DFT (r2SCAN) gives Ga₂AlInN₃P [Pm] a cell volume V (Z = 1) of 113.6 Å³.
DFT (r2SCAN) predicts that Zr$_{4}$H$_{5}$ [P$\bar{4}$2m, no. 111] has a cell volume V of 106.7 Å³ and a number of atoms in the cell of 9.